[r2SCAN+rVV10] amorphous Si66La34 oxynitride with 15% N (remark: a learned potential made the glass): harmonic specific heat at 100 K = 0.197 kJ/(kg K), harmonic specific heat at 150 K = 0.292 kJ/(kg K), harmonic specific heat at 200 K = 0.368 kJ/(kg K), harmonic specific heat at 250 K = 0.430 kJ/(kg K), harmonic specific heat at 300 K = 0.481 kJ/(kg K), harmonic specific heat at 400 K = 0.555 kJ/(kg K)
[r2SCAN with spin–orbit coupling] thulium(III) formate (Tm(HCO2)3) (R3m), hole transport: peak relaxation-time-normalized power factor at 300 K = 49 ×10¹⁰ W/(m K² s), peak relaxation-time-normalized power factor at 600 K = 76 ×10¹⁰ W/(m K² s), peak relaxation-time-normalized power factor at 900 K = 91 ×10¹⁰ W/(m K² s)